DFT results

Calculations on Ca4Mg4Ru3H22 (P-43m, No. 215) with r2SCAN yield a mean electron effective mass of 0.67 m_e.